LiZn₂GaO₄ (I-42m, #121) by MACE-MPA-0 (machine-learned potential) → single-crystal elastic constant C44 77.35 GPa, Poisson's ratio from the Hill-averaged bulk and shear moduli 0.311, polycrystalline longitudinal elastic wave velocity v_l 6.027 km s⁻¹, transverse elastic wave velocity in the polycrystal 3.157 km s⁻¹, Debye characteristic temperature from elastic data 461.2 K
HfTiAl₆ (P-6m2, #187) by PET-OMat-S (machine-learned potential) → single-crystal elastic constant C44 59.27 GPa, Poisson's ratio from the Hill-averaged bulk and shear moduli 0.261, polycrystalline longitudinal elastic wave velocity v_l 6.003 km s⁻¹, transverse elastic wave velocity in the polycrystal 3.413 km s⁻¹, Debye characteristic temperature from elastic data 442.9 K
BaIn₂ (P6₃/mmc, #194) by HSE06 hybrid DFT → single-crystal elastic constant C44 36.80 GPa, Poisson's ratio from the Hill-averaged bulk and shear moduli 0.178, polycrystalline longitudinal elastic wave velocity v_l 3.335 km s⁻¹, transverse elastic wave velocity in the polycrystal 2.088 km s⁻¹, Debye characteristic temperature from elastic data 213.5 K
Pb₃CdTe₄ (P4/mmm, #123) by GFN1-xTB (tight binding) → single-crystal elastic constant C44 12.57 GPa, Poisson's ratio from the Hill-averaged bulk and shear moduli 0.305, polycrystalline longitudinal elastic wave velocity v_l 3.885 km s⁻¹, transverse elastic wave velocity in the polycrystal 2.059 km s⁻¹, Debye characteristic temperature from elastic data 220.8 K
Rh₈Cu (I4/mmm, #139) by SevenNet-l3i5 (machine-learned potential) → single-crystal elastic constant C44 141.6 GPa, Poisson's ratio from the Hill-averaged bulk and shear moduli 0.326, polycrystalline longitudinal elastic wave velocity v_l 5.640 km s⁻¹, transverse elastic wave velocity in the polycrystal 2.866 km s⁻¹, Debye characteristic temperature from elastic data 396.5 K
MnFeHfSi₂ (I-4m2, #119) by PET-OMat-S (machine-learned potential) → single-crystal elastic constant C44 88.64 GPa, Poisson's ratio from the Hill-averaged bulk and shear moduli 0.310, polycrystalline longitudinal elastic wave velocity v_l 5.734 km s⁻¹, transverse elastic wave velocity in the polycrystal 3.007 km s⁻¹, Debye characteristic temperature from elastic data 415.8 K
YTi2Ge2 (I4/mmm) by PET-OMat-S (machine-learned potential) → single-crystal elastic constant C44 62.43 GPa, Poisson's ratio from the Hill-averaged bulk and shear moduli 0.284, polycrystalline longitudinal elastic wave velocity v_l 5.307 km s⁻¹, transverse elastic wave velocity in the polycrystal 2.914 km s⁻¹, Debye characteristic temperature from elastic data 360.4 K
HfMnGa (I4mm, #107) by HSE06 hybrid DFT → single-crystal elastic constant C44 100.9 GPa, Poisson's ratio from the Hill-averaged bulk and shear moduli 0.269, polycrystalline longitudinal elastic wave velocity v_l 4.853 km s⁻¹, transverse elastic wave velocity in the polycrystal 2.728 km s⁻¹, Debye characteristic temperature from elastic data 362.7 K